According to HISS, CaCuSi₂ (space group Cmcm) has a volume of the unit cell (Z = 4) of 295.0 Å³.
At the DFT-LDA level, HfTi₂VO₈ (space group Cmmm) shows a unit cell volume of 250.1 Å³ and a number of formula units Z of 2.
At the PBE0 level, pseudowollastonite (CaSiO₃) (space group C2/c) shows a conventional cell volume of 1596 Å³, a number of formula units Z of 24 and a volume per atom of 13.30 Å³.
According to r²SCAN+U, inverse spinel CoGa₂O₄ (space group Imma) has a unit cell volume (Z = 4) of 287.3 Å³.
According to MACE-MPA-0 (machine-learned potential), ordered Sc₀.₂In₀.₈N (space group I4/m) has a unit cell volume of 254.2 Å³ and a number of atoms in the cell of 20.
According to GGA-PBEsol, WMoGe₂Si₂ (space group C2/m) has a unit cell volume of 169.1 Å³ and a number of formula units Z of 2.
According to GGA-PBEsol, PdCu2Sn4 (space group R-3m) has a volume of the conventional unit cell (hexagonal axes, 21 atoms) of 421.3 Å³ and a volume per atom of 20.06 Å³.
At the BEEF-vdW level, AlAu7 (space group P2/m) shows a volume of the conventional unit cell of 145.2 Å³, a number of formula units Z of 1 and a volume per atom of 18.15 Å³.
According to r²SCAN+rVV10, C₁₂H₁₄N₂O₃S (space group P-1) has a conventional cell volume of 585.0 Å³ and a number of formula units Z of 2.
At the r²SCAN level, Mg₈Cu₂AlZn (space group P422) shows a conventional cell volume of 226.7 Å³ and a number of atoms in the cell of 12.
At the r²SCAN level, Sr₃Al₄Sn₂ (space group P-62m) shows a unit-cell volume of 239.3 Å³, a number of atoms in the cell of 9 and a volume per atom of 26.59 Å³.
At the r²SCAN level, Ti₂TaRe₃ (space group Cmmm) shows a unit cell volume (Z = 2) of 184.8 Å³.
At the r²SCAN level, CaRu2Ge2 (space group I4/mmm) shows a cell volume V of 180.5 Å³, a number of atoms in the cell of 10 and a volume per atom of 18.05 Å³.
At the HSE06+D3 level, CaAu2GeS2Se2 (space group C2) shows a volume of the conventional unit cell of 401.6 Å³ and a number of atoms in the cell of 16.
According to r²SCAN, Y₃PtSe₂ (space group Fddd) has a cell volume of 2365 Å³ and a number of atoms in the cell of 96.
At the r²SCAN+rVV10 level, Nb₂NiS₆ (space group C2/m) shows a volume of the unit cell (Z = 2) of 341.6 Å³ and a volume per atom of 18.98 Å³.
According to r²SCAN+rVV10, CHCuN₇ (space group P2₁2₁2₁) has a volume of the unit cell (Z = 4) of 470.0 Å³.
At the GGA-PBE level, B1 InN shows a conventional cell volume of 105.8 Å³ and a number of atoms in the cell of 8.
At the PET-OMat-S (machine-learned potential) level, M-type LuTaO4 (space group C2/c) shows a unit cell volume of 287.5 Å³ and a number of formula units Z of 4.
According to optPBE-vdW, K₂SnBr₄ (space group C2/m) (remark: doubtful: it relaxed to a cell whose proportions differ from the given one's by over 8%) has a unit-cell volume of 493.2 Å³ and a number of atoms in the cell of 14.
At the AM05 level, RbTlPb₂Cl₆ (space group R3) shows a cell volume V (hexagonal axes, 30 atoms) of 1026 Å³.
At the DFT-LDA level, Sn₂S₃Te (space group C2/m) shows a unit cell volume of 595.4 Å³ and a number of formula units Z of 4.
According to r²SCAN, Pt4Ni3PdGe4 (space group I-42m) has a volume of the conventional unit cell of 338.1 Å³ and a number of atoms in the cell of 24.
According to GGA-PBEsol, monoclinic Ga2S3 (space group Cc) has a cell volume (20 atoms) of 426.8 Å³ and a volume per atom of 21.34 Å³.